Simulation summary

| compound | symmetry | method | result |
|---|---|---|---|
| 2H-MoTe2 | P63/mmc | rVV10 | unit cell volume 159.4 Å³; number of atoms in the cell 6 |
| Y3GaC | Pm-3m | LDA | unit cell volume 108.0 Å³; number of formula units Z 1 |
| MgLaPt2P2 | P-3m1 | LDA | unit cell volume 108.1 Å³; number of formula units Z 1 |
| U4TiO4Se4 | C2/m | r2SCAN | unit cell volume (Z = 2) 527.0 Å³ |
| MgCdCu4O6 | Pmm2 | MACE-MPA-0 (machine-learned potential) | unit cell volume 136.1 Å³; number of formula units Z 1 |
| Ti2MnSi2 | P4/mbm | PBE | unit cell volume 142.1 Å³; number of atoms in the cell 10; volume per atom 14.21 Å³ |
| O2H4SeBr2 | P1 | r2SCAN+rVV10 | unit cell volume 153.0 Å³; number of formula units Z 1 |
| K2Ce(PO4)2 | I41/amd | MS2 | unit cell volume 830.4 Å³; number of formula units Z 4; volume per atom 15.97 Å³ |
| CsZn4P3 | P4/mmm | r2SCAN | unit cell volume (8 atoms) 171.5 Å³; volume per atom 21.44 Å³ |
| wurtzite BP | P63mc | SOGGA11 | unit cell volume 45.91 Å³; number of formula units Z 2 |
| dititanium trisulfide (Ti2S3) | R-3m | LDA | unit cell volume (hexagonal axes, 15 atoms) 245.0 Å³; volume per atom 16.33 Å³ |
| MnPdAu | Imm2 | r2SCAN | unit cell volume 94.56 Å³; number of formula units Z 2 |